Computed values

amorphous Al2O3-SiO2-K2O (28.9 mol% Al2O3 and 19.3 mol% K2O, balance SiO2) | r2SCAN+rVV10 (remark: a learned potential made the glass) | density 2.399 g/cm³ | Young's modulus 57.891 GPa | mean coordination of the cations 4.859 | mean bond length 2.164 Å | formation energy -2.976 eV/atom
Au5Cu10Cs4 (space group P4/n) | DFT-r2SCAN | density 8.08 g/cm³ | energy above competing phases 160 meV/atom | cohesive energy 3.10 eV/atom | states at Fermi level 0.22 per eV per atom
ZrHf3N (space group Pm) | DFT-r2SCAN | density 11.36 g/cm³ | energy above competing phases 15 meV/atom | cohesive energy 6.74 eV/atom | states at Fermi level 0.41 per eV per atom
amorphous S77Ge23 | r2SCAN+rVV10 (remark: a learned potential made the glass) | density 2.475 g/cm³ | Young's modulus 12.320 GPa | mean coordination 2.460 | mean bond length 2.191 Å | formation energy -0.176 eV/atom
MgCu2-type Fe2Pr | DFT-r2SCAN | density 7.84 g/cm³ | energy above competing phases 216 meV/atom | states at Fermi level 0.92 per eV per atom
SrGe2 (space group I41/amd) | DFT-r2SCAN | density 5.07 g/cm³ | energy above competing phases 39 meV/atom | cohesive energy 3.72 eV/atom | states at Fermi level 0.36 per eV per atom
Ga2PdY2 (space group P4/mbm) | DFT-r2SCAN (remark: elastically unstable) | density 6.70 g/cm³
BaSiBi2 (space group P21) | DFT-r2SCAN | density 7.04 g/cm³ | energy above competing phases 64 meV/atom | cohesive energy 3.35 eV/atom | states at Fermi level 0.14 per eV per atom
amorphous (CaO)0.504(Al2O3)0.273(BaO)0.092(Y2O3)0.022(B2O3)0.048(MgO)0.062 | r2SCAN+rVV10 (remark: a learned potential made the glass) | density 3.29 g/cm³
AuTi2Mg (space group F-43m) | DFT-r2SCAN | density 7.59 g/cm³ | energy above competing phases 135 meV/atom | cohesive energy 3.89 eV/atom | states at Fermi level 0.28 per eV per atom
Y2Co3Ge5 (space group Ibam) | DFT-r2SCAN | density 7.40 g/cm³ | energy above competing phases 0 meV/atom | cohesive energy 4.71 eV/atom | states at Fermi level 0.47 per eV per atom
SrIrF6 (space group Fm-3m) | DFT-r2SCAN | density 4.00 g/cm³
Ni2RuFe5Co8 (space group Fmm2) | DFT-PBEsol | density 9.302 g/cm³ | mean distance to the nearest neighbour 2.454 Å | lattice constant a 6.968 Å | lattice constant b 6.986 Å | lattice constant c 14.22 Å | mean distance from Fe to its 12 nearest neighbours 2.486 Å
SrFe2O6 (space group P-31m) | DFT-r2SCAN (remark: not the ground state) | density 4.422 g/cm³ | mean distance to the nearest neighbour 1.909 Å | lattice constant a 4.862 Å | lattice constant c 5.417 Å | mean distance from the Fe site to its 6 nearest neighbours 1.835 Å
MnCoCa3O6 (space group C2/c) | r2SCAN+U | density 4.32 g/cm³
amorphous Ge50Se24As17Te9 | r2SCAN+rVV10 (remark: a learned potential made the glass) | density 4.98 g/cm³
Pd2Co2Hf3Si5 (space group Pmm2) | DFT-r2SCAN | density 8.531 g/cm³ | mean distance to the nearest neighbour 2.408 Å | lattice constant a 4.002 Å | lattice constant b 8.080 Å | lattice constant c 6.059 Å | mean distance from the Pd site to its 8 nearest neighbours 2.616 Å
Ba2Ge2Bi (space group P21/m) | DFT-r2SCAN | density 5.52 g/cm³ | energy above competing phases 56 meV/atom | cohesive energy 3.58 eV/atom
MoHfB4 (space group Immm) | DFT-r2SCAN | density 9.49 g/cm³ | energy above competing phases 72 meV/atom | cohesive energy 6.81 eV/atom | states at Fermi level 0.24 per eV per atom
B3P2Bi (space group P3m1) | DFT-r2SCAN | density 5.828 g/cm³ | mean distance to the nearest neighbour 2.026 Å | lattice constant a 3.432 Å | lattice constant c 16.95 Å | mean distance from the Bi site to its 4 nearest neighbours 2.254 Å
Ni2ScYSb2 (space group P-4m2) | DFT-r2SCAN | density 6.86 g/cm³ | energy above competing phases 18 meV/atom | cohesive energy 4.71 eV/atom
Al2NbTi2 (space group Pmn21) | DFT-PBEsol | density 4.99 g/cm³ | states at Fermi level 0.60 per eV per atom
YBeSi2 (space group Cmcm) | r2SCAN+rVV10 | density 3.99 g/cm³ | energy above competing phases 118 meV/atom | cohesive energy 4.93 eV/atom | states at Fermi level 0.32 per eV per atom
Re2GaSe5 (space group P-1) | r2SCAN+rVV10 | density 7.79 g/cm³ | energy above competing phases 14 meV/atom | cohesive energy 4.57 eV/atom